First-principles data

compound, symmetry, theory, remark, highest zone-center phonon [cm⁻¹]
hexagonal intermetallic Zr6ZnBi2, P-62m, HSE06 hybrid DFT, without LO-TO splitting, 256